Calculated properties

Calculations on Ga<sub>2</sub>Ag<sub>4</sub>Mg [Fddd] with r2SCAN meta-GGA yield an E<sub>f</sub> of -0.02 eV/atom.

Calculations on NbRuSr<sub>4</sub>O<sub>8</sub> [Cmmm] with r2SCAN meta-GGA yield an E<sub>f</sub> of -2.79 eV/atom.

With r2SCAN0, we obtain for zircon (ZrSiO<sub>4</sub>) an E<sub>f</sub> of -3.51 eV/atom. Experimentally, it has a formation enthalpy of -2033.4 kJ/mol (zircon, 298 K).

Calculations on CrTiSi<sub>4</sub> [P2] with r2SCAN meta-GGA yield an E<sub>f</sub> of -0.34 eV/atom.

Calculations on Ga<sub>3</sub>Mn<sub>4</sub>Cr<sub>2</sub>N<sub>3</sub> [C2/c] with r2SCAN meta-GGA yield an E<sub>f</sub> of -0.46 eV/atom.

With r2SCAN meta-GGA, we obtain for AlNiZrLi [F-43m] an E<sub>f</sub> of -0.52 eV/atom.

Calculations on Al<sub>7</sub>Cu<sub>5</sub> [Amm2] with MACE-MPA-0 (machine-learned potential) yield an E<sub>f</sub> of -0.10 eV/atom.

Calculations on C15 Ru<sub>2</sub>Np with rVV10 (remark: doubtful) yield an E<sub>f</sub> of -0.14 eV/atom.